DFT results

NaI [P63/mmc] | r2SCAN+rVV10 | density 3.12 g/cc | decomposition energy ΔE_d (compound minus competing phases) 75 meV/atom | cohesive energy 2.69 eV/atom [expt.: NaI (Fm-3m): density 3.67 g/cm³ (undoped), cohesive energy 120.8 kcal/mol, or 2.619 eV per atom (298 K)]
CuAuO2 [R-3m, No. 166] | r2SCAN | E_f -0.5 eV/atom
La2RhN3 [Immm] | anisotropic Eliashberg theory in PBEsol | superconducting transition temperature from anisotropic Eliashberg theory 0.0 K
YOBr (yttrium oxybromide) [C2/m, No. 12] | r2SCAN+D4 | minimum VB1–VB2 splitting over states near the VBM 0.02 eV | lowest hole effective mass in any crystal direction 0.63 m0 | VB1–VB2 splitting at the VBM 0.14 eV | hole effective mass averaged in the layer plane 1.25 m0